{"formula": "CuPtSr2", "sg": "R3m", "xc": "SCAN+rVV10", "cell volume (hexagonal axes, Z = 3) [Å³]": 373.1, "volume per atom [Å³]": 31.09}
{"formula": "Se4Te4VW3", "sg": "P3m1", "xc": "r2SCAN+rVV10", "cell volume [Å³]": 277.2, "number of formula units Z": 1}
{"formula": "Ca2Y4Pt5Au", "sg": "I4/mmm", "xc": "PET-MAD-S 1.6 (machine-learned potential)", "cell volume (24 atoms) [Å³]": 519.2}
{"formula": "RbSe2Y", "sg": "R-3m", "xc": "PBEsol", "cell volume (hexagonal axes, 12 atoms) [Å³]": 354.2}
{"formula": "AlB2In3N6", "sg": "Cm", "xc": "rev-vdW-DF2", "cell volume [Å³]": 292.7, "number of atoms in the cell": 24, "volume per atom [Å³]": 12.20}
{"formula": "S2SeTi2", "sg": "C2/m", "xc": "r2SCAN+rVV10", "cell volume [Å³]": 728.4, "number of atoms in the cell": 40}
{"formula": "CSi3", "sg": "Pmmn", "xc": "BEEF-vdW", "cell volume (Z = 2) [Å³]": 119.8}
{"formula": "tantalum(V) nitride (Ta3N5)", "sg": "Cmcm", "xc": "r²SCAN", "cell volume [Å³]": 409.0, "number of atoms in the cell": 32}
{"formula": "Al3Cu2Ni2", "sg": "I4mm", "xc": "PET-MAD-S 1.6 (machine-learned potential)", "cell volume [Å³]": 168.0, "number of atoms in the cell": 14}
{"formula": "β-cesium chloride", "xc": "PBE+D3+SOC", "cell volume [Å³]": 356.5, "number of atoms in the cell": 8}
{"formula": "Al6As4PSb", "sg": "Cm", "xc": "GFN1-xTB (tight binding)", "cell volume [Å³]": 530.6, "number of atoms in the cell": 24}
{"formula": "Br6Cs2InLi", "sg": "R-3m", "xc": "r2SCAN+rVV10", "cell volume (hexagonal axes, Z = 6) [Å³]": 1920}
{"formula": "ordered Hf0.5Zr0.5S2", "sg": "I-4m2", "xc": "r²SCAN", "cell volume [Å³]": 286.2, "number of atoms in the cell": 12}
{"formula": "GaPr2", "sg": "Pnma", "xc": "r²SCAN", "cell volume (Z = 4) [Å³]": 347.4}
{"formula": "lead metastannate (PbSnO3)", "sg": "C2/m", "xc": "PBEsol", "cell volume (20 atoms) [Å³]": 309.2, "volume per atom [Å³]": 15.46}
{"formula": "N3Sr2Ta", "sg": "Cmc21", "xc": "r²SCAN", "cell volume (24 atoms) [Å³]": 451.4, "volume per atom [Å³]": 18.81}
{"formula": "CaMg2CdSe4", "sg": "I4/mmm", "xc": "HSE06", "cell volume (16 atoms) [Å³]": 363.2}
{"formula": "O12P4Sb", "sg": "P-1", "xc": "r²SCAN", "cell volume (Z = 2) [Å³]": 466.5}
{"formula": "methane (CH4)", "sg": "I-43m", "xc": "r2SCAN+D4", "cell volume [Å³]": 94.00, "number of atoms in the cell": 10}
{"formula": "La3SbTe2", "sg": "Immm", "xc": "PET-OMAD-S (machine-learned potential)", "cell volume (12 atoms) [Å³]": 396.3}
{"formula": "Pd2Pt6Zr", "sg": "Imm2", "xc": "r²SCAN", "cell volume [Å³]": 280.9, "number of atoms in the cell": 18}
{"formula": "GaHf2Zr3", "sg": "P4/mmm", "xc": "PET-OMat-S (machine-learned potential)", "cell volume [Å³]": 130.3, "number of formula units Z": 1}
{"formula": "AlBiO3", "sg": "P4mm", "xc": "MACE-MPA-0+D3(BJ) (machine-learned potential)", "cell volume (Z = 1) [Å³]": 59.87}
{"formula": "sulvanite-type copper niobium sulfide", "xc": "optB88-vdW", "cell volume (Z = 1) [Å³]": 166.3, "volume per atom [Å³]": 20.79}
{"formula": "CoFePt2", "sg": "P4/mmm", "xc": "r²SCAN", "cell volume [Å³]": 54.52, "number of atoms in the cell": 4}
{"formula": "HfTiZrNi4Si4", "sg": "Imm2", "xc": "PET-OMat-S (machine-learned potential)", "cell volume [Å³]": 303.2, "number of atoms in the cell": 22, "volume per atom [Å³]": 13.78}
{"formula": "ordered Cd0.5Zn0.5S", "sg": "P3m1", "xc": "PET-OMAD-S (machine-learned potential)", "cell volume [Å³]": 262.9, "number of atoms in the cell": 12, "volume per atom [Å³]": 21.91}
{"formula": "AlGaH6", "sg": "Imma", "xc": "PBE", "remark": "doubtful", "cell volume [Å³]": 389.2, "number of formula units Z": 4}
{"formula": "CaZn2As2", "sg": "P-3m1", "xc": "PBE", "cell volume (5 atoms) [Å³]": 106.8, "volume per atom [Å³]": 21.36}
{"formula": "InSnCl3", "sg": "R3c", "xc": "r2SCAN+rVV10", "cell volume (hexagonal axes) [Å³]": 885.9, "number of formula units Z": 6, "volume per atom [Å³]": 29.53}
{"formula": "alpha-nitrogen", "sg": "Pa-3", "xc": "SevenNet-l3i5+D3(BJ) (machine-learned potential)", "cell volume [Å³]": 167.0, "number of atoms in the cell": 8}
{"formula": "ZrTi3Nb2N6", "sg": "P4/mmm", "xc": "PBEsol", "cell volume [Å³]": 122.2, "number of formula units Z": 1}